Computed values

| crystal | symmetry | method | unit cell volume (24 atoms) [Å³] |
|---|---|---|---|
| Cu2TaAl | Cm | r²SCAN | 329.5 |